DFT results

crystal & space group & system & method & result \\
\hline
Ge2 Rh2 Sm1(100) surface & No. 139 & 4.1 Å slab & PBEsol+DMFT & Sommerfeld constant 9.490 mJ/(mol K²) \\
InPdSr & C2/m & - & DFT-r2SCAN & E$_{hull}$ 26 meV atom⁻¹; E$_{coh}$ 3.46 eV per atom; DOS(E$_F$) 0.47 per eV per atom; band value of the electronic specific heat coefficient 3.30 mJ/(mol K²); density 6.42 g cm⁻³ \\